Computed values

[DFT-r2SCAN] Hf3TaC4 [Cmmm, no. 65]: shear modulus of elasticity = 216 GPa, Young's modulus = 511 GPa, Poisson's ratio σ = 0.18, volumetric mass density = 13.1 g/cm³, K = 270 GPa, universal anisotropy index (5G_V/GR + KV/KR − 6) = 0.02
[DFT-r2SCAN] Heusler LuPd2Sn (remark: without LO-TO splitting): top zone-centre optical mode = 135 cm-1
[DFT-PBE] rock-salt LiF: high-frequency dielectric constant = 2.05; vs experiment: electronic permittivity 1.93 (290 K)
[DFT-r2SCAN] Sc2TiO5 [Cmcm, no. 63], at 600 K: frequency at 50% cumulative lattice thermal conductivity for 100 nm grains = 107 cm-1, frequency at 90% cumulative lattice thermal conductivity for 100 nm grains = 367 cm-1
[DFT-r2SCAN] Ti2ON [P4/mmm], (110) surface, ending in Ti2ON over Ti2ON: mean of the two principal surface stresses (tension positive) = 5.2 N/m
[PET-MAD-S 1.6 (machine-learned potential)] Mg4InSn [P4/mmm]: c44 = 33.52 GPa, Poisson's ratio (Voigt–Reuss–Hill average) = 0.219, longitudinal sound velocity vl (polycrystalline) = 4.681 km/s, polycrystalline transverse sound velocity = 2.808 km/s, elastic Debye temperature θD = 313.1 K
[PET-MAD-S 1.6+D3(BJ) (machine-learned potential)] AsSeCl [P3m1, no. 156], +3% biaxial strain in the (0001) plane, other dimensions held (remark: without LO-TO splitting): top zone-centre optical mode = 262 cm-1
[SevenNet-l3i5+D3(BJ) (machine-learned potential)] MgHg3SSe2Te [Cm, no. 8], +2.4% biaxial strain in the (100) plane, other dimensions held: lowest q = 0 optical phonon frequency ν_opt (minus sign if imaginary) = 18.90 cm-1
[DFT-r2SCAN] AcAsS [P21/m, no. 11], elements: metals: minimum anti-site pair energy = 5.03 eV
[DFT-HSE06] romarchite (SnO), Y_Sn–F_O (remark: F_O–Y_Sn(+2) has rearranged away from the named sites; F_O–Y_Sn(0) has rearranged away from the named sites): E(2+/0) - E_VBM = 0.32 eV
[DFT-r2SCAN] Tm2Zn17 [P63/mmc, no. 194]: average QTAIM atomic volume of Tm = 16.6 Å3, average QTAIM atomic volume of Zn = 15.1 Å3
[DFT-r2SCAN] La2CF [R-3m]: La 5d partial density of states at the Fermi level per eV per La atom = 0.60, La 4f partial density of states at the Fermi level per eV per La atom = 0.070, C 2p partial density of states at the Fermi level per eV per C atom = 0.063, F 2p partial density of states at the Fermi level per eV per F atom = 0.026
[r2SCAN with HSE06 band edges] β-BeO, V_Be center: ZPL position for electron capture by a center of charge -1 = 5.72 eV, dFC (electron capture, initial charge state -1) = 1.40 eV, mean energy of the phonons coupled to electron capture by a center of charge -1 = 112 meV, lower bound on the HR factor for electron capture at charge -1 = 12.6, classical barrier for nonradiative electron capture in the -1 charge state = 3.31 eV, Eem (radiative e⁻ capture, initial charge -1) = 4.31 eV
[r2SCAN+rVV10] Mo(110) [Im-3m] on top of ZnS(110) [F-43m]: shortest film–substrate distance = 2.43 angstrom, interface dipole = 0.544 eV
[DFT-PBEsol] HfCu2 [I4/mmm, no. 139], on the lattice of HfAu2: theoretical bandgap energy = 0.00 eV
[r2SCAN+rVV10] RbAm2Cl8 [C2/m, no. 12]: ΔEf = -2.20 eV atom⁻¹
[DFT-HSE06] monoclinic As2Se3 [P21/c], V on As's site, site 4e at 0.11 0.18 0.49: E(+/0) - E_VBM = 0.21 eV, donor ionization energy (+/0) = 1.79 eV, acceptor ionization energy (0/−) = 1.26 eV, E_CBM - E(0/−) = 0.74 eV
[r2SCAN+D4] BaHBrCl [Pm]: lowest q = 0 optical phonon frequency ν_opt (minus sign if imaginary) = 47.60 cm-1, direction-averaged optical dielectric constant = 3.011, directionally averaged long-wavelength refractive index = 1.735
[DFT-r2SCAN] Ca2YSbO6 [P21/c]: atomic volume = 13.1 Å3/atom
[DFT-r2SCAN] La2ZrRh4Ge3 [P-4m2, no. 115]: C11 = 195 GPa, C12 = 103 GPa, C13 = 110 GPa, C33 = 185 GPa, C44 = 35.5 GPa, C66 = 68.5 GPa
[r2SCAN with spin–orbit coupling] AgCu2TaSe4 [P-42m, no. 111], n-type conduction: max. power factor/τ (Seebeck magnitude ≥ 100 μV/K, T = 300 K) = 13 ×10¹⁰ W/(m K² s)
[DFT-r2SCAN] Sc3Se2S [Immm, no. 71]: interband contribution to ε2 at 0.5 eV = 12, interband contribution to ε2 at 0.75 eV = 23, interband contribution to ε2 at 1 eV = 23, interband contribution to ε2 at 1.25 eV = 17, interband contribution to ε2 at 1.5 eV = 8.8, interband contribution to ε2 at 2 eV = 5.2
[DFT-r2SCAN] C40 TaGe2 [P6422, no. 181]: interband contribution to ε2 at 3 eV = 27, interband contribution to ε2 at 5 eV = 17
[DFT-PBEsol] MnCoNiIn [F-43m, no. 216]: atomic volume = 13.1 Å3/atom
[r2SCAN with HSE06 band edges] crystalline HfN on amorphous HfO2 with 4.5 O/nm² between them (remark: a learned potential made the glass; doubtful): EF − Ev at the interface = 4.08 eV
[r2SCAN+rVV10] Ba12In3O4 [Im-3]: magnitude of CQ(In) = 49.5 MHz, highest ν_NQR(In) = 8.01 MHz, zz component of the O electric-field-gradient tensor in its principal axis system = 0.49 ×10²¹ V/m², electric field gradient asymmetry η at the oxygen nucleus = 0.00, magnitude of CQ(O) = 0.306 MHz, highest ν_NQR(O) = 0.092 MHz
[MACE-MPA-0 (machine-learned potential)] Cr2Fe3Co2 [Cm] (remark: doubtful: it relaxed to a cell whose proportions differ from the given one's by over 8%): atomic volume = 11.5 Å3/atom
[DFT-HSE06] CsICl2 [R-3m]: theoretical bandgap energy = 3.20 eV
[DFT-r2SCAN] V2WTe6 [C2/m]: asymptotic Curie temperature = -205 K
[r2SCAN+U] FeSnF4 [P-1, no. 2], (101) face, a half layer of Fe termination above F: Fe magnetic moment (topmost sites, within atomic spheres) = 3.40 μ_B
[DFT-r2SCAN] CrFe3Rh4 [P4/mmm]: zz component of the Cr electric-field-gradient tensor in its principal axis system = -1.51 ×10²¹ V/m², electric field gradient asymmetry η at the chromium nucleus = 0.34, magnitude of CQ(Cr) = 5.48 MHz, highest ν_NQR(Cr) = 2.79 MHz, zz component of the Rh electric-field-gradient tensor in its principal axis system = -1.31 ×10²¹ V/m², electric field gradient asymmetry η at the rhodium nucleus = 0.11
[DFT-r2SCAN] interfacial C_N in ZrB2(0001)/GaN(0001), 2.85×10¹⁴ per cm² (remark: a lone dopant may differ; an idealized interface; this method failed its lab check on Si and Ge): energy change on moving the impurity from the main interface site to the N site in the bulk of GaN = 1.06 eV, ΔE (replacing N in GaN atomic layer 6, with respect to the main interface site) = 0.92 eV, relative energy E_rel at the nitrogen site in the 4th atomic plane of GaN (main interface site as reference) = 0.64 eV, energy change on moving the impurity from the main interface site to the N site in the second atomic layer of GaN = 0.00 eV